Calculated properties

r2SCAN meta-GGA gives TiRh2Pd (space group P4/mmm) an EFG tensor eigenvalue V_zz for Pd of -3.10 ×10²¹ V/m², an asymmetry parameter η of the Pd EFG tensor of 0.00, an absolute value of the nuclear quadrupole coupling constant of palladium of 49.4 MHz and a highest NQR transition frequency for Pd of 14.8 MHz. r2SCAN meta-GGA gives tetragonal francium sodium niobium oxide FrNa₂NbO₄ (space group I-42m) an EFG tensor eigenvalue V_zz for Nb of -3.95 ×10²¹ V/m², an asymmetry parameter η of the Nb EFG tensor of 0.00, an absolute value of the nuclear quadrupole coupling constant of niobium of 30.6 MHz, a highest NQR transition frequency for Nb of 5.10 MHz, an EFG tensor eigenvalue V_zz for O of -1.36 ×10²¹ V/m² and an asymmetry parameter η of the O EFG tensor of 0.58. r2SCAN meta-GGA gives CaLaAgS3 (space group Cmcm) an EFG tensor eigenvalue V_zz for Ag of 3.41 ×10²¹ V/m², an asymmetry parameter η of the Ag EFG tensor of 0.14, an EFG tensor eigenvalue V_zz for Ca of -1.91 ×10²¹ V/m², an asymmetry parameter η of the Ca EFG tensor of 0.52, an absolute value of the nuclear quadrupole coupling constant of calcium of 1.89 MHz and a highest NQR transition frequency for Ca of 0.393 MHz. r2SCAN+U+rVV10 predicts that molysite (ferric chloride) has an EFG tensor eigenvalue V_zz for Fe of 0.055 ×10²¹ V/m², an asymmetry parameter η of the Fe EFG tensor of 0.00, an EFG tensor eigenvalue V_zz for Cl of -10.7 ×10²¹ V/m², an asymmetry parameter η of the Cl EFG tensor of 0.34, an absolute value of the nuclear quadrupole coupling constant of chlorine of 21.1 MHz and a highest NQR transition frequency for Cl of 10.8 MHz. r2SCAN meta-GGA predicts that Y2Pd4Pt2B (space group I4/mmm) has an EFG tensor eigenvalue V_zz for Y of 3.20 ×10²¹ V/m², an asymmetry parameter η of the Y EFG tensor of 0.00, an EFG tensor eigenvalue V_zz for Pd of -6.79 ×10²¹ V/m², an asymmetry parameter η of the Pd EFG tensor of 0.90, an absolute value of the nuclear quadrupole coupling constant of palladium of 108 MHz and a highest NQR transition frequency for Pd of 29.1 MHz. r2SCAN meta-GGA predicts that hexagonal GaMn₃ has an EFG tensor eigenvalue V_zz for Mn of -1.47 ×10²¹ V/m², an asymmetry parameter η of the Mn EFG tensor of 0.31, an absolute value of the nuclear quadrupole coupling constant of manganese of 11.8 MHz, a highest NQR transition frequency for Mn of 3.46 MHz, an EFG tensor eigenvalue V_zz for Ga of -0.90 ×10²¹ V/m² and an asymmetry parameter η of the Ga EFG tensor of 0.81. r2SCAN meta-GGA predicts that orthorhombic hafnium titanium boride HfTiB₃ (space group Cmcm) has an EFG tensor eigenvalue V_zz for Hf of -12.8 ×10²¹ V/m², an asymmetry parameter η of the Hf EFG tensor of 0.77, an absolute value of the nuclear quadrupole coupling constant of hafnium of 1043 MHz, a highest NQR transition frequency for Hf of 209 MHz, an EFG tensor eigenvalue V_zz for Ti of 2.36 ×10²¹ V/m² and an asymmetry parameter η of the Ti EFG tensor of 0.65. r2SCAN meta-GGA predicts that YPd2GaSi (space group P4/nmm) has an EFG tensor eigenvalue V_zz for Y of 3.62 ×10²¹ V/m², an asymmetry parameter η of the Y EFG tensor of 0.00, an EFG tensor eigenvalue V_zz for Ga of -3.08 ×10²¹ V/m², an asymmetry parameter η of the Ga EFG tensor of 0.00, an absolute value of the nuclear quadrupole coupling constant of gallium of 12.7 MHz and a highest NQR transition frequency for Ga of 6.36 MHz. r2SCAN meta-GGA predicts that hexagonal Gd-Pt-Tl compound Gd₃Pt₂Tl₃ (space group P-62m) has an EFG tensor eigenvalue V_zz for Gd of 12.7 ×10²¹ V/m², an asymmetry parameter η of the Gd EFG tensor of 0.53, an absolute value of the nuclear quadrupole coupling constant of gadolinium of 390 MHz, a highest NQR transition frequency for Gd of 204 MHz, an EFG tensor eigenvalue V_zz for Tl of -24.1 ×10²¹ V/m² and an asymmetry parameter η of the Tl EFG tensor of 0.16. r2SCAN+rVV10 predicts that tetragonal Rb₃Ge₂Cl₇ (space group I4/mmm) has an EFG tensor eigenvalue V_zz for Ge of -0.064 ×10²¹ V/m², an asymmetry parameter η of the Ge EFG tensor of 0.00, an absolute value of the nuclear quadrupole coupling constant of germanium of 0.303 MHz and a highest NQR transition frequency for Ge of 0.051 MHz. r2SCAN meta-GGA predicts that trigonal sodium rhenium oxide Na₃ReO₅ (space group P3₁21) has an EFG tensor eigenvalue V_zz for Re of -40.8 ×10²¹ V/m², an asymmetry parameter η of the Re EFG tensor of 0.74, an absolute value of the nuclear quadrupole coupling constant of rhenium of 1916 MHz and a highest NQR transition frequency for Re of 529 MHz. r2SCAN meta-GGA gives orthorhombic Zr-Ir-Al compound ZrIr₆Al₅ (space group Cmmm) an EFG tensor eigenvalue V_zz for Zr of -0.91 ×10²¹ V/m², an asymmetry parameter η of the Zr EFG tensor of 0.38, an absolute value of the nuclear quadrupole coupling constant of zirconium of 3.86 MHz and a highest NQR transition frequency for Zr of 1.13 MHz. r2SCAN meta-GGA gives rhombohedral Ti₂PS (space group R3m) an EFG tensor eigenvalue V_zz for P of 0.41 ×10²¹ V/m², an asymmetry parameter η of the P EFG tensor of 0.00, an EFG tensor eigenvalue V_zz for S of 1.36 ×10²¹ V/m², an asymmetry parameter η of the S EFG tensor of 0.00, an absolute value of the nuclear quadrupole coupling constant of sulfur of 2.29 MHz and a highest NQR transition frequency for S of 1.14 MHz. r2SCAN+U predicts that K2CoBr2F2 (space group C2/m) has an EFG tensor eigenvalue V_zz for F of 7.06 ×10²¹ V/m² and an asymmetry parameter η of the F EFG tensor of 0.36. r2SCAN meta-GGA gives orthorhombic Sc-Hf-Cu compound ScHfCu₆ (space group Pmm2) an EFG tensor eigenvalue V_zz for Sc of 1.56 ×10²¹ V/m², an asymmetry parameter η of the Sc EFG tensor of 0.22, an absolute value of the nuclear quadrupole coupling constant of scandium of 8.29 MHz, a highest NQR transition frequency for Sc of 1.77 MHz, an EFG tensor eigenvalue V_zz for Hf of 9.85 ×10²¹ V/m² and an asymmetry parameter η of the Hf EFG tensor of 0.57. r2SCAN meta-GGA gives monoclinic calcium molybdenum oxide CaMo₂O₇ (space group P2₁) an EFG tensor eigenvalue V_zz for Ca of 3.22 ×10²¹ V/m², an asymmetry parameter η of the Ca EFG tensor of 0.79, an absolute value of the nuclear quadrupole coupling constant of calcium of 3.18 MHz and a highest NQR transition frequency for Ca of 0.636 MHz.